At the hybrid DFT (HSE06) level, ThZr₂F₁₂ [C2/m] shows an ion-clamped dielectric constant of 2.45, a refractive index (RI) of 1.57, a birefringence of 0.022, a sub-gap reflectivity R of 0.049 and a clamped-ion polarisability of 16.1 Å³ per formula unit. According to DFT (r2SCAN), CaAlTeO₆ [P3̄1c] has a μ_O of 0.15 Bohr magnetons. At the PET-OMat-S (machine-learned potential) level, Rb2MnCl4Br2 [I4/mmm] shows a formation energy of -1.52 eV/atom. According to DFT (r2SCAN), Zr₂Ni₂Ga [P4/mbm] has a formation energy of -0.57 eV/atom. At the DFT (r2SCAN) level, Ca₂Os₃B₅ [C2] shows a V_zz(Ca) of -2.84 ×10²¹ V/m², a η_Q(Ca) of 0.31, an absolute value of eQV_zz/h at the calcium nucleus of 2.80 MHz and a frequency of the uppermost Ca NQR line of 0.595 MHz. According to r2SCAN+rVV10, InNHBr(010) surface [Pmn2₁] has a surface semilocal IP of 6.77 eV and a surface electron affinity at the semilocal level of 4.78 eV. According to r2SCAN+U shifted to the HSE06 gap, MgNiF₆ [R3̄] has a refractive index extrapolated to infinite wavelength of 1.74, an ion-clamped dielectric constant of 3.03, a 589 nm refractive index of 1.80, a zero-frequency electronic birefringence Δn(0) of 0.017, an optical birefringence at 589 nm of 0.022 and an Abbe number of 17. At the r2SCAN+U level, CaW₃O₉ [P2₁/m] shows a net spin moment of 0.15 μ_B/atom.